Crystal & Space group & System & Method & Remark & Highest stable charge [e] & Lowest stable charge [e] \\
\hline
monoclinic HfO$_2$ & #14 & (Ca$_{\mathrm{Hf}}$–Cu$_{\mathrm{i}}$) defect complex & hybrid DFT (HSE06) & shallow levels aren't counted & 2 & -3 \\